DFT results

compound, symmetry, functional, remark, result
Mg3Zn3Ga, C2/m, DFT-r2SCAN, -, intraband plasma frequency 5.95 eV; Fermi-surface rms average of v_F 8.83 ×10⁵ m/s; product of electrical resistivity ρ and carrier mean free path λ 13.9 ×10⁻¹⁶ Ω m²; plasma frequency along the direction where it is lowest 4.64 eV; highest plasma frequency ω_p in any direction 7.31 eV; ρ_0λ along the best axis 10.4 ×10⁻¹⁶ Ω m²
Ge3AsP2, C2/m, r2SCAN+rVV10, -, m_h at 6° to [100] 0.18 mₑ; hole eff. mass (b direction) 0.74 mₑ; effective mass of holes at 6° to the ab-plane normal 4.6 mₑ
Cd2ZnSe2S, Cmc21, r2SCAN+rVV10, without LO-TO splitting, highest phonon wavenumber at q = 0 (without LO–TO splitting) 309 cm⁻¹
TiTaSn, I4/mmm, DFT-r2SCAN, -, intraband plasma frequency 3.02 eV; Fermi-surface rms average of v_F 3.68 ×10⁵ m/s; product of electrical resistivity ρ and carrier mean free path λ 20.8 ×10⁻¹⁶ Ω m²; plasma frequency along the direction where it is lowest 3.01 eV; highest plasma frequency ω_p in any direction 3.05 eV; ρ_0λ along the best axis 19.7 ×10⁻¹⁶ Ω m²